{"formula": "ZnMg2N2", "sg": "I4/mmm", "case": "uniaxial [100] strain of +2%", "xc": "DFT (PBEsol)", "wavenumber of the lowest-lying optical phonon at the Brillouin zone centre (negative if imaginary) [cm⁻¹]": 159.1, "mean phonon thermal conductivity κ_ph at a temperature of 300 K [W/m·K]": 14.02, "κ_L perpendicular to c at 300 K [W/m·K]": 12.17, "lattice contribution to the c-axis thermal conductivity at 300 K [W/m·K]": 17.73, "κ_l,avg (300 K, no isotope scattering) [W/m·K]": 14.86}
{"formula": "P63/mmc Re(10-10) on R-3c NdAlO3(10-11)", "xc": "r²SCAN+rVV10", "remark": "this method failed a lab check: work of separation", "work of separation [J m⁻²]": 1.58}
{"formula": "Ba3SbBO3", "sg": "P6_3/mmc", "xc": "diffusion Monte Carlo on cohesion (with LDA's fixed nodes)", "atomisation energy per atom calculated with diffusion QMC [eV atom⁻¹]": 5.32}
{"formula": "ZnCaBaP2", "sg": "Cmc2_1", "xc": "r²SCAN+rVV10", "mean atomic volume [Å³/atom]": 24.5}